According to HSEsol, Co5Li (P4/mmm) has a cell volume of 67.73 Å³ and a number of atoms in the cell of 6.

According to GGA-PBEsol, Sn2S3Se (P1, triclinic) has a cell volume of 170.4 Å³, a number of formula units Z of 1 and a volume per atom of 28.40 Å³.

According to r²SCAN, CsNa2Gd2(BO3)(PO4)2 (Cmcm) has a cell volume (Z = 4) of 1139 Å³.

At the r²SCAN level, NaCrO2 (C2/m) shows a cell volume (8 atoms) of 80.92 Å³.

At the r²SCAN level, MoRu3Al2 (P4/mmm) shows a cell volume of 82.53 Å³, a number of formula units Z of 1 and a volume per atom of 13.76 Å³.

According to PET-OMat-S+D3(BJ) (machine-learned potential), SnSSe (P-3m1, trigonal) has a cell volume (Z = 2) of 144.5 Å³ and a volume per atom of 24.08 Å³.

According to PET-OMAD-S (machine-learned potential), ZrAgAl (P-62m, hexagonal) has a cell volume (9 atoms) of 164.6 Å³.

According to LDA, TiPtSb (F-43m) has a cell volume of 232.0 Å³ and a number of formula units Z of 4.

At the rev-vdW-DF2 level, CrVAs2Cl2 (P-6m2, hexagonal) shows a cell volume of 214.7 Å³ and a number of atoms in the cell of 12.

At the r2SCAN+rVV10 level, KSnCl3 (Pnma) shows a cell volume (Z = 4) of 550.6 Å³.

At the MACE-MPA-0 (machine-learned potential) level, Zr3Ta3Al2 (R32, rhombohedral) shows a cell volume (hexagonal axes) of 453.4 Å³, a number of formula units Z of 3 and a volume per atom of 18.89 Å³.

At the r²SCAN level, IrMoO6 (P2_1/c, monoclinic) shows a cell volume (16 atoms) of 203.4 Å³ and a volume per atom of 12.71 Å³.

At the r2SCAN+rVV10 level, C14H30N8O4Pt (P-1, triclinic) shows a cell volume of 450.9 Å³ and a number of atoms in the cell of 57.

According to r²SCAN, Ga9As8N (P1, triclinic) has a cell volume (Z = 3) of 1142 Å³ and a volume per atom of 21.15 Å³.

At the GGA-PBEsol level, ordered Sr0.875Ca0.125Mg0.25Zn0.75 (Fmm2, orthorhombic) shows a cell volume (64 atoms) of 1854 Å³.

At the r2SCAN+D4 level, AlOSCl5 (P21/m) shows a cell volume (16 atoms) of 471.4 Å³ and a volume per atom of 29.46 Å³.

At the GGA-PBE level, Ti3GeC2 (P6_3/mmc, hexagonal) shows a cell volume of 148.6 Å³ and a number of atoms in the cell of 12.

At the r2SCAN+rVV10 level, Hf4Pt3Au (Pm, monoclinic) shows a cell volume (8 atoms) of 150.0 Å³ and a volume per atom of 18.75 Å³.

At the r²SCAN level, FeSeI (I212121) shows a cell volume of 393.7 Å³, a number of atoms in the cell of 12 and a volume per atom of 32.81 Å³.

At the MACE-MPA-0 (machine-learned potential) level, ordered ZnSe0.5S0.5 (P-4m2, tetragonal) shows a cell volume (8 atoms) of 175.5 Å³.

According to r²SCAN, manganese monosilicide (MnSi) (Cmcm, orthorhombic) has a cell volume of 98.96 Å³ and a number of formula units Z of 4.

According to LDA, ordered W0.5Mo0.5Se2 (P-6m2, hexagonal) has a cell volume of 116.5 Å³, a number of atoms in the cell of 6 and a volume per atom of 19.42 Å³.

At the r2SCAN+rVV10 level, holmium(III) sulfide (Ho2S3) (R-3, rhombohedral) shows a cell volume (hexagonal axes) of 766.8 Å³, a number of formula units Z of 6 and a volume per atom of 25.56 Å³.

At the GGA-PBEsol level, TiCo5As (P4/mmm, tetragonal) shows a cell volume (7 atoms) of 82.71 Å³.